{"formula": "Sn2AsP", "sg": "R-3m", "xc": "r²SCAN", "lightness (L*)": 88, "CIE 1976 a* coordinate": -3, "yellowness (b*)": 0.00, "C*_ab": 3}
{"formula": "Nb4Rh3Ir", "sg": "Pmmm", "xc": "r²SCAN", "lightness (L*)": 83, "CIE 1976 a* coordinate": -2, "yellowness (b*)": -1, "C*_ab": 2}
{"formula": "Ba2Pd4ZnSb3", "sg": "P-4m2", "xc": "r²SCAN", "lightness (L*)": 74, "CIE 1976 a* coordinate": 11, "yellowness (b*)": 19, "C*_ab": 22}
{"formula": "CoTh2Br2", "sg": "C2/m", "xc": "r²SCAN+rVV10", "lightness (L*)": 64, "CIE 1976 a* coordinate": -1, "yellowness (b*)": 0.00, "C*_ab": 1}
{"formula": "Gd3OsAl3Ge2", "sg": "P-62m", "xc": "r²SCAN", "lightness (L*)": 74, "CIE 1976 a* coordinate": 2, "yellowness (b*)": -4, "C*_ab": 4}
{"formula": "Sc2Rh5Sb", "sg": "Pbam", "xc": "r²SCAN", "lightness (L*)": 80, "CIE 1976 a* coordinate": -2, "yellowness (b*)": 1, "C*_ab": 2}
{"formula": "La3ZrIn12", "sg": "P4/mmm", "xc": "r²SCAN", "lightness (L*)": 86, "CIE 1976 a* coordinate": -2, "yellowness (b*)": 4, "C*_ab": 4}
{"formula": "Pd9AuTe2", "sg": "P4/mmm", "xc": "r²SCAN", "lightness (L*)": 84, "CIE 1976 a* coordinate": 1, "yellowness (b*)": 3, "C*_ab": 3}
{"formula": "CaCuSi2", "sg": "P21/m", "xc": "r²SCAN", "lightness (L*)": 73, "CIE 1976 a* coordinate": 0.00, "yellowness (b*)": -2, "C*_ab": 2}
{"formula": "Ni2Pd2Pt", "sg": "Immm", "xc": "r²SCAN", "lightness (L*)": 86, "CIE 1976 a* coordinate": 1, "yellowness (b*)": 4, "C*_ab": 4}
{"formula": "SrCaF5", "sg": "P4/mmm", "xc": "r²SCAN", "lightness (L*)": 43, "CIE 1976 a* coordinate": 3, "yellowness (b*)": 56, "C*_ab": 56}
{"formula": "Sr3In2Ge", "sg": "Cmcm", "xc": "r²SCAN", "lightness (L*)": 74, "CIE 1976 a* coordinate": -1, "yellowness (b*)": 0.00, "C*_ab": 1}
{"formula": "ScNi4B4", "sg": "P42/nmc", "xc": "r²SCAN", "lightness (L*)": 81, "CIE 1976 a* coordinate": -5, "yellowness (b*)": 11, "C*_ab": 13}
{"formula": "La2PdAg3", "sg": "Pmm2", "xc": "r²SCAN", "lightness (L*)": 76, "CIE 1976 a* coordinate": 2, "yellowness (b*)": 7, "C*_ab": 7}
{"formula": "Ti6FeCo", "sg": "I4/mmm", "xc": "r²SCAN", "lightness (L*)": 78, "CIE 1976 a* coordinate": 0.00, "yellowness (b*)": 2, "C*_ab": 2}
{"formula": "Sr2ZrRh4Sb3", "sg": "P-4m2", "xc": "r²SCAN", "lightness (L*)": 71, "CIE 1976 a* coordinate": 4, "yellowness (b*)": -6, "C*_ab": 7}